At the GGA-PBE level, Si3GeSn2 (space group P3m1, No. 156) shows a heat of formation of 0.12 eV atom⁻¹.